First-principles data

[r2SCAN+rVV10] BaCu2GeTe4 (No. 40): calculated energy gap = 0.00 eV